DFT results

ordered Sr0.5Ca0.5IrO3 (Amm2), 1 + 1 superlattice by SevenNet-l3i5 (machine-learned potential) → atomic volume 12.2 Å³ per atom
hafnon (hafnium silicate), F_O–P_Si center by hybrid DFT (HSE06) (remark: shallow levels aren't counted) → q_max (most positive stable charge) 2 e
KZnSb (F-43m) by DFT (PBEsol) (remark: without LO-TO splitting) → highest-frequency Γ mode without LO–TO splitting 178 cm-1
SrV2F6 (P-31m) by r2SCAN+U → Néel temperature 51 K, MFA critical temperature Tc 139 K, paramagnetic Curie temperature θp -141 K, total magnon bandwidth W_mag 24 meV, spin-wave velocity along the fastest direction 8.0 km/s
Ca2CoC (I-42d) by DFT (r2SCAN) (remark: With all its spins parallel, the crystal lies 90 meV per spin above this order in r2SCAN, which is far less than in the model. So its spins don't follow the model, and none of these values can be relied on) → paramagnetic Curie temperature θp -698 K
gamma-calcium orthogermanate, Ge_Ca defect, site 4a at 0 0 0, in the growth that favours it most by r2SCAN with HSE06 band edges (remark: further charges may be stable) → formation energy ΔEf with the Fermi level at the center of the bandgap 0.81 eV
Nb on AlGaN2(10-10) by r2SCAN with HSE06 band edges (remark: this method failed its lab check) → electron injection barrier 1.69 eV, hole injection barrier 2.49 eV
Sc2RhPd5 (Pbam) by DFT (r2SCAN) → mean Bader atomic volume of scandium 9.8 Å3, mean Bader atomic volume of rhodium 17.6 Å3, mean Bader atomic volume of palladium 17.4 Å3
SrMg2Pt (R3m), (11-20) surface, 6.9 Å film by hybrid DFT (HSE06) → D(E) averaged from about 0.2 eV below to about 0.2 eV above EF 0.420 states/eV per atom
Fm-3m Pt(111) on Cmc21 Al4CO4(110) by r2SCAN+rVV10 with HSE06 band edges (remark: this method failed a lab check: a barrier's change between two metals on one substrate) → electron injection barrier 3.35 eV, hole injection barrier 1.85 eV
Mn8Ru (I4/mmm) by DFT (r2SCAN) → real part of the dielectric function at 633 nm 5.2, imaginary part of the relative permittivity at 633 nm 27
C2P4O4Se3 (C2/c) by r2SCAN+D3(BJ) (remark: doubtful) → electron band mass 1.03 m_0
half-Heusler FeZrTe by DFT (r2SCAN) (remark: signs depend on the cell's orientation) → r41 1.77 pm/V
amorphous Zr0.7Al0.3O1.85 gate dielectric on monolayer WS2 by r2SCAN with hybrid band edges (remark: a learned potential made the glass; this method failed its lab check) → CBO (Zr0.7Al0.3O1.85 relative to WS2) 1.855 eV, VBO (barrier for holes) 2.085 eV
Tl3InH4S4 (P1) by HSE06+D3(BJ) (remark: doubtful: the cell and its end members may not have kept one structure) → excess enthalpy over a mechanical mixture of P-1 InHS and P-1 TlHS -7.470 meV atom⁻¹
zincblende zinc sulfide (F-43m), at 600 K by DFT (r2SCAN) → κL 15 W/(m K), κL (isotopically pure) 16 W/(m K), lattice thermal conductivity at a crystallite size of 100 nm 7.0 W/(m K), lattice thermal diffusivity (D_lat) 7.2 mm²/s, volumetric heat capacity at constant volume 2.06 MJ/(m³ K), heat-capacity-weighted anharmonic linewidth (% of frequency) 4.0